Calculated properties

HfNbAl$_{6}$ (P4/mmm) | r²SCAN | energy above hull: 13 meV/atom | cohesive energy: 4.74 eV/atom | states at Fermi level: 0.22 per eV per atom | unenhanced Sommerfeld coefficient: 4.08 mJ/(mol K²) | density: 5.49 g/cm³ | formation energy with spin-orbit coupling: -0.447 eV/atom